Simulation summary

At the r2SCAN+rVV10 level, a cubic YB12(111)/hexagonal SrIn2P2(0001) junction shows a minimum distance across the interface d_min of 2.28 Å.